Computed values

| Crystal | Symmetry | Method | DOS at the Fermi level (SOC included) [per eV per atom] |
|---|---|---|---|
| Pd₃Au₂Sb₂ | C2/m | r2SCAN meta-GGA | 0.24 |
| Zr₆Ti₄Al₃Sb₃ | P-62m | r2SCAN meta-GGA | 0.53 |